Simulation summary

When Cr3GaC2 (P6_3/mmc, #194) is calculated with PBEsol, the energy of formation is -0.13 eV/atom.
We ran AM05 on Sc3SiC (Pm-3m) and found that its energy of formation is -0.72 eV/atom.
When Ag3Cd2In (P-3m1, #164) is calculated with r²SCAN, the energy of formation is -0.04 eV/atom.
When Zr4AuZn3 (Pmm2, #25) is calculated with r²SCAN, the energy of formation is -0.34 eV/atom.
We ran r²SCAN on CuZn2AlTe4 (I-42m, #121) and found that its energy of formation is -0.50 eV/atom.
When In2NbS2 (P63/mmc) is calculated with vdW-DF-cx, the energy of formation is -0.79 eV/atom.
We ran r²SCAN+rVV10 on CsUIrS3 (Cmcm, #63) and found that its energy of formation is -1.30 eV/atom.
When CsNbSBr4 (C2, #5) is calculated with r²SCAN, the energy of formation is -1.37 eV/atom.
We ran r²SCAN+D3(BJ) on AuAlI4 (I-4, #82) and found that its energy of formation is -0.74 eV/atom.
We ran vdW-DF2 on EuCdGeS4 (Ama2, #40) and found that its energy of formation is -1.04 eV/atom.
When HfNb11 (Cmmm, #65) is calculated with HSE06 (remark: doubtful: it includes the strain energy of another functional's geometry), the energy of formation is 0.03 eV/atom.
We ran r²SCAN+rVV10 on a random solid solution of CdSe0.486S0.514 (F-43m, #216) and found that its energy of formation is -0.75 eV/atom.